Computed values

Cs2KHgCl5 [Cmc2_1, #36] / r²SCAN+rVV10 / energy above hull (E_hull) 37 meV atom⁻¹ / cohesive energy 2.92 eV/atom / calculated density 3.83 g cm⁻³ / energy of formation including the spin-orbit interaction -1.826 eV/atom
C8H6N2 [P2_12_12_1, #19] / r²SCAN+rVV10 / energy above hull (E_hull) 231 meV atom⁻¹ / cohesive energy 5.28 eV/atom / calculated density 1.44 g cm⁻³